Formula	Space group	System	Theory	Remark	Result	measured
iridium carbide IrC2	Immm	-	DFT-r2SCAN	-	mass density 11.88 g cm⁻³; mean nearest-neighbor separation 1.579 Å; unit cell dimension a 2.758 Å; lattice parameter b 4.426 Å; cell length c 4.954 Å; mean bond length between the C site and its 7 nearest neighbours 2.303 Å	-
a-Ga0.66Sn0.19Si0.15O1.67	-	-	r2SCAN+rVV10	a learned potential made the glass	ρ 5.096 g cm⁻³; E 119.300 GPa; average cation coordination 4.774; average bond length 1.902 Å; formation energy relative to the pure elements -2.089 eV/atom	-
amorphous Si70Sr30 oxynitride with 18% N	-	-	r2SCAN+rVV10	a learned potential made the glass	ρ 3.25 g cm⁻³	-
bismuth oxide	P21/m	-	r2SCAN+D4	-	mass density 9.31 g cm⁻³	Bi2O3 (α, P21/c): density = 9.2 g/cm³ (directly measured density)
trinickel diarsenide	Ibam	-	DFT-r2SCAN	-	mass density 8.21 g cm⁻³; energy above the lowest-energy combination of other phases 31 meV/atom; cohesive energy (E_coh) 4.19 eV/atom; total DOS at the Fermi energy 0.45 per eV per atom	Ni3As2 (tetragonal): density = 7.86 g/cm³ (273 K)
nickel germanide NiGe3	P-1	-	DFT-r2SCAN	-	mass density 6.32 g cm⁻³; energy above the lowest-energy combination of other phases 57 meV/atom; cohesive energy (E_coh) 4.15 eV/atom; total DOS at the Fermi energy 0.21 per eV per atom	-
intermetallic CaMgPd2	Fm-3m	-	DFT-r2SCAN	-	mass density 6.20 g cm⁻³; energy above the lowest-energy combination of other phases 76 meV/atom; cohesive energy (E_coh) 3.62 eV/atom; total DOS at the Fermi energy 0.37 per eV per atom	-
HZO	I-4m2	-	DFT-r2SCAN	-	mass density 6.511 g cm⁻³; mean nearest-neighbor separation 2.066 Å; unit cell dimension a 4.003 Å; cell length c 10.62 Å; mean bond length between the Zr site and its 6 nearest neighbours 2.099 Å	-
TlBiP2Se6	P21/c	-	r2SCAN+rVV10	-	mass density 5.91 g cm⁻³; energy above the lowest-energy combination of other phases -21 meV/atom; cohesive energy (E_coh) 3.13 eV/atom	-
intermetallic Pd4NiAgIn6	I4/mmm	-	DFT-r2SCAN	-	mass density 10.16 g cm⁻³; mean nearest-neighbor separation 2.812 Å; unit cell dimension a 4.650 Å; cell length c 19.36 Å; mean bond length between the Ag site and its 8 nearest neighbours 2.832 Å	-
Ta–P metallic glass (80 at.% Ta and 20 at.% P)	-	-	DFT-r2SCAN	a learned potential made the glass	ρ 14.552 g cm⁻³; average coordination number 12.233; average bond length 2.917 Å; formation energy relative to the pure elements -0.288 eV/atom	-
intermetallic Nb2W3	I4/mmm	-	DFT-r2SCAN	-	mass density 14.72 g cm⁻³; energy above the lowest-energy combination of other phases 8 meV/atom; cohesive energy (E_coh) 7.41 eV/atom; total DOS at the Fermi energy 0.47 per eV per atom	-
Be2(BO3)(NO3)	Ama2	-	r2SCAN+rVV10	-	mass density 2.16 g cm⁻³; cohesive energy (E_coh) 5.57 eV/atom	-
intermetallic VFePt2	P4/mmm	-	DFT-r2SCAN	-	mass density 14.60 g cm⁻³; energy above the lowest-energy combination of other phases 11 meV/atom; cohesive energy (E_coh) 5.71 eV/atom; total DOS at the Fermi energy 0.41 per eV per atom	-
thallium tin telluride Tl2SnTe3	Immm	-	r2SCAN+rVV10	-	mass density 7.89 g cm⁻³; energy above the lowest-energy combination of other phases 61 meV/atom; cohesive energy (E_coh) 2.84 eV/atom; total DOS at the Fermi energy 0.66 per eV per atom	Tl2SnTe3 (orthorhombic, Pnma): density = 7.6 g/cm³ (calculated from lattice parameters, X-ray density)
niobium nitride Nb2N3	P-4m2	-	DFT-r2SCAN	-	mass density 7.36 g cm⁻³; energy above the lowest-energy combination of other phases 26 meV/atom; cohesive energy (E_coh) 6.56 eV/atom; total DOS at the Fermi energy 0.23 per eV per atom	-
bixbyite scandium oxide	-	without spin polarization	r2SCAN+rVV10	-	mass density 3.88 g cm⁻³; cohesive energy (E_coh) 7.31 eV/atom	Sc2O3 (Ia-3): cohesive energy = 7.07 eV per atom (heats of formation); Sc2O3 (cubic, Ia-3): density = 3860 kg/m³
intermetallic VGa12	Im-3	-	DFT-PBEsol	-	mass density 6.880 g cm⁻³; mean nearest-neighbor separation 2.720 Å; unit cell dimension a 7.539 Å; mean bond length between the Ga site and its 11 nearest neighbours 2.815 Å	-
manganese(III) fluoride	C2/c	-	r2SCAN+U	-	mass density 3.67 g cm⁻³; energy above the lowest-energy combination of other phases -82 meV/atom	density = 3.701 g/cm³ (monoclinic, VF3 type, powder, 291 K, X-ray diffraction)
lanthanum lead oxide La5Pb2O12	C2/m	-	DFT-r2SCAN	-	mass density 6.901 g cm⁻³; mean nearest-neighbor separation 2.285 Å; unit cell dimension a 13.21 Å; lattice parameter b 6.349 Å; cell length c 7.818 Å; β (conventional cell) 107.2 °	-
amorphous In64W20Ga9Sn7 oxide	-	-	r2SCAN+rVV10	a learned potential made the glass	ρ 6.780 g cm⁻³; E 90.571 GPa; average cation coordination 5.509; average bond length 2.072 Å; formation energy relative to the pure elements -1.932 eV/atom	-
amorphous aluminum silicon oxynitride (Si/(Al+Si) = 0.38, N/(N+O) = 0.43)	-	-	r2SCAN+rVV10	a learned potential made the glass	ρ 2.96 g cm⁻³	-
In4Al2PSb5	P3m1	-	DFT-r2SCAN	-	mass density 5.050 g cm⁻³; mean nearest-neighbor separation 2.680 Å; unit cell dimension a 4.457 Å; cell length c 22.04 Å; mean bond length between the Sb site and its 4 nearest neighbours 2.768 Å	-
amorphous La61Si39 oxynitride with 27% N	-	-	a learned potential	-	ρ 5.206 g cm⁻³; atom density 65.809 atoms/nm³; mean coordination of the cations 5.838	-
SbTe	P-3m1	-	r2SCAN+D4	-	mass density 6.34 g cm⁻³; total DOS at the Fermi energy 0.017 per eV per atom	-
aluminum tin selenide Al2SnSe4	Cccm	-	r2SCAN+rVV10	-	mass density 4.56 g cm⁻³; energy above the lowest-energy combination of other phases 26 meV/atom; cohesive energy (E_coh) 3.93 eV/atom	-
yttrium rhodium oxide YRh3O6	Cmmm	-	DFT-r2SCAN	-	mass density 7.05 g cm⁻³	-
Sr4Si4C3	P21	-	DFT-r2SCAN	-	mass density 3.29 g cm⁻³; energy above the lowest-energy combination of other phases 185 meV/atom; cohesive energy (E_coh) 4.64 eV/atom	-
a-In0.08Ge0.2Se0.72	-	-	r2SCAN+rVV10	a learned potential made the glass	ρ 4.43 g cm⁻³	-
amorphous silicon barium aluminum oxynitride (Ba/(Si+Ba+Al) = 0.26, Al/(Si+Ba+Al) = 0.09, N/(N+O) = 0.65)	-	-	r2SCAN+rVV10	a learned potential made the glass	ρ 3.797 g cm⁻³; E 105.924 GPa; average cation coordination 4.840; average bond length 2.175 Å; formation energy relative to the pure elements -1.853 eV/atom	-
Al4(P2S6)3	C2	-	r2SCAN+rVV10	-	mass density 2.53 g cm⁻³; energy above the lowest-energy combination of other phases -15 meV/atom; cohesive energy (E_coh) 3.89 eV/atom	-
a-Zr0.36Hf0.35Ta0.29O2.145	-	-	r2SCAN+rVV10	a learned potential made the glass	ρ 7.676 g cm⁻³; E 129.425 GPa; average cation coordination 6.384; average bond length 2.086 Å; formation energy relative to the pure elements -3.482 eV/atom	-